Computed values

formula & symmetry & theory & result \\
\hline
Y3Ag2Ga9 & Immm & DFT (r2SCAN) & imaginary part of the dielectric constant due to interband transitions at 0.5 eV 74; imaginary part of the dielectric constant due to interband transitions at 0.75 eV 42; imaginary part of the dielectric constant due to interband transitions at 1 eV 34; imaginary part of the dielectric constant due to interband transitions at 1.25 eV 30; imaginary part of the dielectric constant due to interband transitions at 1.5 eV 27; imaginary part of the dielectric constant due to interband transitions at 2 eV 27 \\
ordered Hf0.5Zr0.5Fe & Fm-3m & DFT (r2SCAN) & imaginary part of the dielectric constant due to interband transitions at 3 eV 22; imaginary part of the dielectric constant due to interband transitions at 5 eV 11 \\
Zr2NbSn & P4/mmm & DFT (r2SCAN) & imaginary part of the dielectric constant due to interband transitions at 0.5 eV 48; imaginary part of the dielectric constant due to interband transitions at 0.75 eV 41; imaginary part of the dielectric constant due to interband transitions at 1 eV 31; imaginary part of the dielectric constant due to interband transitions at 1.25 eV 34; imaginary part of the dielectric constant due to interband transitions at 1.5 eV 28; imaginary part of the dielectric constant due to interband transitions at 2 eV 22 \\
Ca2CoRh4B4 & Fmmm & DFT (r2SCAN) & imaginary part of the dielectric constant due to interband transitions at 3 eV 11; imaginary part of the dielectric constant due to interband transitions at 5 eV 7.2 \\
BaCu2As2 & P4/mmm & DFT (r2SCAN) & imaginary part of the dielectric constant due to interband transitions at 0.5 eV 30; imaginary part of the dielectric constant due to interband transitions at 0.75 eV 21; imaginary part of the dielectric constant due to interband transitions at 1 eV 11; imaginary part of the dielectric constant due to interband transitions at 1.25 eV 7.8; imaginary part of the dielectric constant due to interband transitions at 1.5 eV 5.9; imaginary part of the dielectric constant due to interband transitions at 2 eV 6.6 \\
LaPd2Al3 & Cmcm & DFT (r2SCAN) & imaginary part of the dielectric constant due to interband transitions at 3 eV 9.7; imaginary part of the dielectric constant due to interband transitions at 5 eV 9.2 \\
LaScPd2 & P4/mmm & DFT (r2SCAN) & imaginary part of the dielectric constant due to interband transitions at 3 eV 7.8; imaginary part of the dielectric constant due to interband transitions at 5 eV 9.0 \\
C14 HfAl2 & P63/mmc & DFT (r2SCAN) & imaginary part of the dielectric constant due to interband transitions at 0.5 eV 64; imaginary part of the dielectric constant due to interband transitions at 0.75 eV 44; imaginary part of the dielectric constant due to interband transitions at 1 eV 41; imaginary part of the dielectric constant due to interband transitions at 1.25 eV 43; imaginary part of the dielectric constant due to interband transitions at 1.5 eV 31; imaginary part of the dielectric constant due to interband transitions at 2 eV 26 \\
Ti2NiPtCu2Al2 & P-4m2 & DFT (r2SCAN) & imaginary part of the dielectric constant due to interband transitions at 3 eV 12; imaginary part of the dielectric constant due to interband transitions at 5 eV 11 \\
CeIrAlH2 & P63/mmc & DFT (r2SCAN) & imaginary part of the dielectric constant due to interband transitions at 0.5 eV 48; imaginary part of the dielectric constant due to interband transitions at 0.75 eV 27; imaginary part of the dielectric constant due to interband transitions at 1 eV 19; imaginary part of the dielectric constant due to interband transitions at 1.25 eV 15; imaginary part of the dielectric constant due to interband transitions at 1.5 eV 13; imaginary part of the dielectric constant due to interband transitions at 2 eV 9.9 \\
In5Se & P4/mmm & DFT (r2SCAN) & imaginary part of the dielectric constant due to interband transitions at 0.5 eV 68; imaginary part of the dielectric constant due to interband transitions at 0.75 eV 85; imaginary part of the dielectric constant due to interband transitions at 1 eV 81; imaginary part of the dielectric constant due to interband transitions at 1.25 eV 75; imaginary part of the dielectric constant due to interband transitions at 1.5 eV 64; imaginary part of the dielectric constant due to interband transitions at 2 eV 24 \\
Ba4ZnNb3O12 & Im-3m & DFT (r2SCAN) & imaginary part of the dielectric constant due to interband transitions at 0.5 eV 0.14; imaginary part of the dielectric constant due to interband transitions at 0.75 eV 0.00; imaginary part of the dielectric constant due to interband transitions at 1 eV 0.06; imaginary part of the dielectric constant due to interband transitions at 1.25 eV 1.1; imaginary part of the dielectric constant due to interband transitions at 1.5 eV 1.1; imaginary part of the dielectric constant due to interband transitions at 2 eV 0.08 \\